When AgLiSe (Cmme, No. 67) is calculated with BLYP+D3(BJ) (remark: doubtful: it relaxed to a cell whose proportions differ from the given one's by over 8%), the volume of the unit cell is 242.3 Å³ and the number of formula units Z is 4.
We ran HSE06 on Co3IrZr2 (R-3m, No. 166) and found that its volume of the unit cell (hexagonal axes) is 253.5 Å³ and its number of formula units Z is 3.
We ran HSEsol on AuCoSr4 (P4/mmm, No. 123) (remark: doubtful) and found that its volume of the unit cell is 228.3 Å³ and its number of atoms in the cell is 6.
We ran PBEsol on FK3O4Te (P-43m, No. 215) and found that its volume of the unit cell (9 atoms) is 180.7 Å³ and its volume per atom is 20.08 Å³.